Calculated properties

crystal & space group & method & formation energy [eV per atom] \\
\hline
SrSn3O4 & P-62c & r²SCAN+D3(BJ)-ATM & -1.87 \\